crystal & symmetry & system & method & remark & result & lab value \\
\hline
Cs$_2$Li$_4$MoO$_6$ & P-3m1 & - & PBEsol & - & CBM effective mass 1.21 m_e & - \\
BaLaMnO$_4$ & I4mm & - & HSE06 & - & calculated band gap in one spin channel 4.01 eV & - \\
BiMgO(AsO4) & P-1 & (100) surface, ending in BiO over O, from the bulk band edges & r2SCAN & - & surface ionization energy 6.31 eV & - \\
Pb$_2$ZrO$_2$Se$_2$ & I4/mmm & - & PBEsol & - & mean atomic volume 19.9 Å3/atom & - \\
NbPd$_4$In & C2/m & - & r2SCAN & - & C$_{44}$ 78.6 GPa; C$_{55}$ 55.6 GPa; C$_{66}$ 53.9 GPa; C$_{15}$ -15.8 GPa; C$_{25}$ -17.3 GPa; C$_{35}$ 24.9 GPa & - \\
La$_3$Ni & Pnma & - & r2SCAN & the magnetic order is undecided & site magnetic moment (max.) 0.04 Bohr magnetons; magnetization 0.04 T; abs((N_↑ − N_↓)/(N_↑ + N_↓)) at E$_F$ 12 % & - \\
BiInO3 & Pna21 & -1.2% biaxial strain in the (001) plane & r2SCAN & - & longest In bond length in the first coordination shell 2.348 Å; strain component in the direction normal to (001) 1.875 % & - \\
LaAsS & Pnma & - & r2SCAN & metallic, and in good metals electrons carry most of the heat & Pugh's ratio B/G 1.59; longitudinal wave speed c$_L$ 4.97 km/s; speed of sound (transverse waves) 2.90 km/s; average sound velocity 3.22 km/s; Debye temperature (Θ$_D$) 332 K; κ$_{ph}$,min 0.72 W m⁻¹ K⁻¹ & - \\
magnesium polonide & F-43m & - & LDA & without LO-TO splitting & top zone-centre optical mode 233 cm^-1 & - \\
Lu$_3$CuO$_6$ & P-1 & uniaxial strain ∥ [010]: -1.5% & r2SCAN & doubtful & directionally averaged hole effective mass (harmonic mean) 1.273 m_e & - \\
CsCl-type RuSi & Pm-3m & - & r2SCAN & - & mean atomic volume 12.3 Å3/atom & - \\
Zr$_{10}$Ga$_3$Bi$_3$ & P-62m & - & r2SCAN & - & real part of the dielectric constant at a wavelength of 633 nm 4.1; imaginary permittivity ε″ at 633 nm 21 & - \\
Pnma LaYO$_3$(100) on top of Pn-3m Cu$_2$O(110) & - & - & r2SCAN+rVV10 with HSE06 band edges & - & ΔE$_v$ (film relative to the substrate) -2.21 eV; ΔE$_c$ (film relative to the substrate) 2.20 eV & - \\
SrCa$_3$Si$_2$ & Pmc2$_1$ & negative charge carriers (e⁻) & r2SCAN + SOC & The undoped crystal's own electrons and holes change the coefficient by 10 μV/K or more up to 10¹⁹ per cm³ at 900 K, and the second set's often at heavier doping and lower temperature too. Those values hang on the gap, and on giving electrons and holes the same relaxation time. r2SCAN usually makes a gap too narrow. HSE06 gives these bands a gap of 0.81 eV & Seebeck coefficient at 600 K and a carrier concentration of 1e+18 cm⁻³ -463 uV/K; Seebeck coefficient at 600 K and a carrier concentration of 1e+19 cm⁻³ -277 uV/K; Seebeck coefficient at 600 K and a carrier concentration of 1e+20 cm⁻³ -132 uV/K; Seebeck coefficient at 600 K and a carrier concentration of 1e+21 cm⁻³ -78 uV/K & - \\
CuMg$_2$GaS$_4$ & I-42m & absolute temperature 300 K & r2SCAN & - & lattice component of thermal conductivity (κ$_l$) 6.5 W m⁻¹ K⁻¹; κ$_{lat}$ without phonon-isotope scattering 6.6 W m⁻¹ K⁻¹; lattice contribution to the thermal conductivity with 100 nm grains 3.3 W m⁻¹ K⁻¹; lattice thermal diffusivity α$_L$ 3.7 mm²/s; isochoric volumetric heat capacity 1.78 MJ/(m³ K); heat-capacity-weighted mean anharmonic linewidth relative to frequency (%) 2.3 & - \\
CuTaS$_3$ & Pnma & absolute temperature 300 K & r2SCAN & - & median phonon mean free path for heat conduction 98 nm; median velocity of the phonons responsible for heat conduction 2.2 km/s; median heat-carrier lifetime 43 ps & - \\
BaCuFeF$_6$ & P2$_1$2$_1$2$_1$ & - & r2SCAN+U & - & calculated band gap E$_g$ 0.55 eV & - \\
Al(TeO$_3$)F & P2$_1$/c & p-type transport & r2SCAN + SOC & - & Seebeck coefficient at 900 K and a carrier concentration of 1e+18 cm⁻³ 777 uV/K; Seebeck coefficient at 900 K and a carrier concentration of 1e+19 cm⁻³ 579 uV/K; Seebeck coefficient at 900 K and a carrier concentration of 1e+20 cm⁻³ 381 uV/K; Seebeck coefficient at 900 K and a carrier concentration of 1e+21 cm⁻³ 190 uV/K & - \\
defect chalcopyrite HgGa2S4 & I-4 & at 300 K & r2SCAN & - & lattice thermal conductivity along the a axis 2.4 W m⁻¹ K⁻¹; LTC along the b-axis 2.4 W m⁻¹ K⁻¹; lattice thermal conductivity along the c axis 2.3 W m⁻¹ K⁻¹ & - \\
CaAgInF$_6$ & P4$_2$nm & p-type transport & HSE06 + SOC & - & Seebeck coefficient at 600 K and a carrier concentration of 1e+18 cm⁻³ 822 uV/K; Seebeck coefficient at 600 K and a carrier concentration of 1e+19 cm⁻³ 624 uV/K; Seebeck coefficient at 600 K and a carrier concentration of 1e+20 cm⁻³ 425 uV/K; Seebeck coefficient at 600 K and a carrier concentration of 1e+21 cm⁻³ 221 uV/K & - \\
Cu$_2$HgSiTe$_2$Se$_2$ & Fmm2 & - & r2SCAN+rVV10 & - & minimum Si–Se interatomic distance 2.31 Å; minimum Cu–Se interatomic distance 2.42 Å; minimum Si–Te interatomic distance 2.52 Å; minimum Hg–Te interatomic distance 2.76 Å & - \\
Te-doped TiSi(111)/Si(001) interface (Te on Si site) & - & 0.56×10¹⁴ cm⁻² & r2SCAN & an idealized interface; this method failed its lab check & E(impurity at interface) − E(impurity in bulk Si) -1.70 eV; energy of segregation to the interface from within TiSi -1.84 eV; dopant-induced shift of the electron Schottky barrier -0.11 eV & - \\
Cs2Na3TlI6 & C2/m & - & r2SCAN+rVV10 & - & minimum Na–I interatomic distance 3.19 Å; minimum Tl–I interatomic distance 3.56 Å; minimum Cs–I interatomic distance 3.68 Å & - \\
GaAl$_4$P$_4$As & I-4 & Te dopant on a P site, 1 in every 16 substituted & r2SCAN & - & unit-cell parameter a 8.755 Å; cell length c 5.545 Å; average distance from the dopant site to its 4 nearest neighbors 2.671 Å; per-atom volume change ΔV/V$_0$ 1.492 % & - \\
rocksalt calcium oxide & - & - & HSE06+BSE & - & E$_b$ (lowest direct exciton) 0.473 eV; optical gap (lowest bright exciton) 5.215 eV; n$_{BSE}$(589 nm) 2.005 & refractive index = 1.837 (cubic, 293 K) \\
LuMoO$_4$Cl & P-1 & absolute temperature 300 K & r2SCAN & - & cubic anharmonicity of the forces at classical thermal amplitudes as a percentage of the harmonic term 14; % of heat-carrying phonon scattering from 4ph processes 14; 100 × κ$_C$/(κ$_P$ + κ$_C$) 10 & - \\
Ba$_2$Cu$_{15}$Zn$_2$ & R-3m & - & r2SCAN & - & DOS(E$_F$) 0.34 per eV per atom & - \\
La5YSe6 & C2/m & - & r2SCAN+rVV10 & - & C$_{abs}$/V of a small sphere in water (400–700 nm) 38 μm²/μm³; C$_{abs}$/V of a small sphere in water (700–1350 nm) 16 μm²/μm³ & - \\
Cs4Cd2SeS3 & Cm & - & HSE06 & - & Γ-point frequency of the computational cell's topmost phonon branch 264.9 cm^-1; formation energy referenced to the Ibam phases of Cs$_2$CdS$_2$ and Cs$_2$CdSe$_2$ 1.580 meV atom⁻¹ & - \\
TiCo$_2$Zn & P4/mmm & - & r2SCAN & - & spectral reflectance R(λ) at 450 nm 52 %; spectral reflectance R(λ) at 550 nm 56 %; spectral reflectance R(λ) at 633 nm 59 %; spectral reflectance R(λ) at 650 nm 59 % & - \\
ErCuS$_2$ & Pnma & Cl dopant on a S site, Wyck. 4c, x/a = 0.3, y/b = 0.25, z/c = 0.26 & HSE06 & further charges may be stable; 4f levels left out & (+1/−1) defect level above the top of the valence band 2.58 eV; (+1/−1) defect level below the bottom of the conduction band 0.07 eV & - \\
Cd$_2$Ge$_2$As$_3$P & C2 & - & r2SCAN+rVV10 and r2SCAN & - & mean optical dielectric constant 13.23 & - \\